Computed values

ordered CuTe0.5Se0.25S0.25 (I-42m, no. 121) by r2SCAN -> computed electronic band gap Eg with SOC included 0.00 eV
W2SeS3 (P-6m2) by r²SCAN with spin–orbit coupling (remark: The undoped crystal's own electrons and holes change the coefficient by 10 μV/K or more up to 10¹⁸ per cm³ at 900 K, and the second set's often at heavier doping and lower temperature too. Those values hang on the gap, and on giving electrons and holes the same relaxation time. r2SCAN usually makes a gap too narrow. HSE06 gives these bands a gap of 1.14 eV) -> undoped a-axis Seebeck coefficient at 600 K -208 μV K⁻¹, undoped a-axis Seebeck coefficient at 900 K -172 μV K⁻¹
m-hafnia, tin-on-hafnium substitution adjacent to a vacant hafnium site (Sn(Hf)–Va(Hf)) by HSE06 (remark: Sn_Hf–v_Hf(-4) may not be converged; Sn_Hf–v_Hf can rearrange into a lower defect) -> spin magnetic moment in the -4 charge state 0 μ_B
Fm-3m ScSb(100) on Fm-3m SrO(100) by r²SCAN+rVV10 -> d_min (film–substrate) 1.92 Å, dipole-induced potential shift at the interface 2.16 eV
Ba3Zn2Si4 (C2/m, no. 12) by r2SCAN -> avg. Bader charge (Ba) 1.21 e, avg. Bader charge (Zn) -0.17 e, avg. Bader charge (Si) -0.82 e
nitrochlorobenzene (P-1, no. 2) by r²SCAN+rVV10 shifted to the HSE06 gap -> n∞ 1.79, optical permittivity ε_opt 3.21, n(589 nm) 1.84, birefringence Δn at long wavelengths 0.471, 589 nm birefringence 0.522, constringence 23
ordered Rb0.5Li0.5SrBr3 (R3, no. 146) by r²SCAN+rVV10 -> CBM effective mass 0.38 mₑ
YSc(AsO4)2 (I-4m2, no. 119) by r2SCAN (remark: without LO-TO splitting) -> highest optical phonon frequency at Γ 916 cm^-1
AgGa5S8 (P-42m, no. 111), at 600 K by r2SCAN -> median speed of heat-carrying phonons along the highest-κ direction 1.5 km/s, median τ of heat-carrying phonons along the κ_max direction 4.5 ps
SrZrTeO6 (P312, no. 149) by r2SCAN -> hydrostatic pressure coefficient of the energy gap 25.7 meV/GPa, computed derivative of the band gap with respect to ln V -2.13 eV, computed rate of change of the minimum vertical gap with the natural logarithm of volume -1.42 eV, bulk modulus under hydrostatic loading 83.0 GPa
Pt8Te (I4/mmm, no. 139) by r2SCAN -> DOS at the Fermi level (SOC included) 0.98 per eV per atom
HgInPSe (R3m) by PET-MAD-S 1.6 (machine-learned potential) -> E_form -0.34 eV atom⁻¹
ErBiI6 (C2, no. 5) by r²SCAN+rVV10 shifted to the HSE06 gap (remark: 4f levels left out) -> direct absorption edge (α = 1 μm⁻¹) 3.68 eV, computed absorption threshold measured from the band-gap energy 0.21 eV, direct absorption edge (α = 10 μm⁻¹) 3.74 eV, direct optical absorption coefficient α at λ = 589 nm 0.00 per μm, theoretical maximum power conversion efficiency of a 0.5 μm thick solar cell from direct absorption 0.6 %
R-3m PtCoO2(0001) on Pbam Bi2Al4O9(010) by r²SCAN+rVV10 (remark: this method failed a lab check: work of separation) -> work of separation 1.29 J/m2
In2AlAsSe3 (Cm), at 300 K by r²SCAN+rVV10 -> median group velocity of heat-carrying phonons along the direction of lowest thermal conductivity 1.2 km/s, median relaxation time of heat-carrying phonons along the lowest-κ direction 35 ps
Cs2KVBr6 (Fm-3m, no. 225) by r2SCAN -> spin polarisation near the Fermi level 100 %, largest atomic spin magnetic moment 1.964 μ_B